| formula | space group | functional | result |
|---|---|---|---|
| NbIr2Te6 | C2/m | r2SCAN+rVV10 | Ir–Te nearest-neighbor distance 2.64 Å; Nb–Te nearest-neighbor distance 2.73 Å |
| HfZn4 | Imma | DFT-r2SCAN | distance between nearest zinc atoms 2.47 Å; Hf–Zn nearest-neighbor distance 2.81 Å |
| AcAuGa6 | P4/mmm | DFT-r2SCAN | distance between nearest gallium atoms 2.48 Å; Au–Ga nearest-neighbor distance 2.65 Å; Ac–Ga nearest-neighbor distance 3.42 Å |
| YAgIn2 | P4/mmm | DFT-r2SCAN | Ag–In nearest-neighbor distance 3.20 Å; Y–In nearest-neighbor distance 3.20 Å |
| K2PuAs2O6 | C2/m | DFT-r2SCAN | As–O nearest-neighbor distance 1.76 Å; Pu–O nearest-neighbor distance 2.22 Å; K–O nearest-neighbor distance 2.90 Å |
| RaTaF7 | P2_1/m | DFT-r2SCAN | Ta–F nearest-neighbor distance 1.92 Å; Ra–F nearest-neighbor distance 2.76 Å |
| Sc2Cu3 | Cmce | DFT-r2SCAN | distance between nearest copper atoms 2.41 Å; Sc–Cu nearest-neighbor distance 2.71 Å |
| Cs2LiAmBr6 | Fm-3m | r2SCAN+rVV10 | Li–Br nearest-neighbor distance 2.70 Å; Am–Br nearest-neighbor distance 2.84 Å; Cs–Br nearest-neighbor distance 3.91 Å |
| LaYO2(O2) | Cm | DFT-r2SCAN | distance between nearest oxygen atoms 1.49 Å; Y–O nearest-neighbor distance 2.27 Å; La–O nearest-neighbor distance 2.36 Å |
| TaRuIrPt | Pmmm | DFT-r2SCAN | Ir–Pt nearest-neighbor distance 2.73 Å; Ta–Ru nearest-neighbor distance 2.73 Å |
| BaLa2Co | C2/m | DFT-r2SCAN | La–Co nearest-neighbor distance 2.67 Å; distance between nearest barium atoms 4.13 Å |
| ScMg5Pd6 | P2/m | DFT-r2SCAN | Mg–Pd nearest-neighbor distance 2.74 Å; Sc–Pd nearest-neighbor distance 2.75 Å |
| LaNiRhSbAs | P4/nmm | DFT-r2SCAN | Ni–As nearest-neighbor distance 2.41 Å; Ni–Sb nearest-neighbor distance 2.55 Å; Rh–Sb nearest-neighbor distance 2.64 Å; La–As nearest-neighbor distance 3.19 Å |
| Cs2U3PuO12 | R-3m | r2SCAN+U | U–O nearest-neighbor distance 2.01 Å; Pu–O nearest-neighbor distance 2.22 Å; Cs–O nearest-neighbor distance 3.46 Å |
| PdPt2Cu6 | R-3m | DFT-r2SCAN | distance between nearest copper atoms 2.38 Å; Pd–Pt nearest-neighbor distance 2.62 Å |
| CaAcZn2 | Fm-3m | DFT-r2SCAN | Ac–Zn nearest-neighbor distance 3.29 Å; Ca–Zn nearest-neighbor distance 3.29 Å |
| Cs2NaGdP2 | Ibam | r2SCAN+rVV10 | Gd–P nearest-neighbor distance 2.77 Å; Na–P nearest-neighbor distance 3.00 Å; Cs–P nearest-neighbor distance 3.62 Å |
| ordered Mg2.5Zn0.5Au2 | P4/mmm | DFT-r2SCAN | Mg–Au nearest-neighbor distance 2.79 Å; Mg–Zn nearest-neighbor distance 2.85 Å |
| BaSrMgAs2 | Cmc2_1 | r2SCAN+rVV10 | Mg–As nearest-neighbor distance 2.67 Å; Sr–As nearest-neighbor distance 3.06 Å; Ba–As nearest-neighbor distance 3.20 Å |
| MnCuZn2 | P4/mmm | DFT-r2SCAN | Cu–Zn nearest-neighbor distance 2.53 Å; Mn–Zn nearest-neighbor distance 2.70 Å |
| Ca2In3Sn | Pmm2 | DFT-r2SCAN | distance between nearest indium atoms 2.91 Å; In–Sn nearest-neighbor distance 2.95 Å; Ca–In nearest-neighbor distance 3.42 Å; Ca–Sn nearest-neighbor distance 3.42 Å |
| Ca2Ag5Ga5 | Pmmm | DFT-r2SCAN | distance between nearest gallium atoms 2.67 Å; Ag–Ga nearest-neighbor distance 2.69 Å; Ca–Ag nearest-neighbor distance 3.08 Å |
| ordered Cs0.8Rb0.2At | Immm | r2SCAN+rVV10 | Rb–At nearest-neighbor distance 3.77 Å; Cs–At nearest-neighbor distance 3.88 Å |
| K4AmNb5O15 | C2/m | DFT-r2SCAN | Nb–O nearest-neighbor distance 1.98 Å; Am–O nearest-neighbor distance 2.76 Å; K–O nearest-neighbor distance 2.81 Å |